Computed values

Formula & Space group & Method & Result \\
\hline
SnHgSr & #186 & PBEsol & volume of the conventional unit cell 167.6 Å³; number of formula units Z 2 \\
KO3Cl phase II & - & SevenNet-0 (machine-learned potential) & volume of the unit cell (hexagonal axes) 268.4 Å³; number of atoms in the cell 15 \\